DFT results

With derived from ABINIT (r2SCAN) and from the RPA on formation and cohesion (on r2SCAN's orbitals), we obtain for CdBa (Pm3̄m, No. 221) a disagreement between the RPA's formation energy and the functional's of 0.029 eV per atom.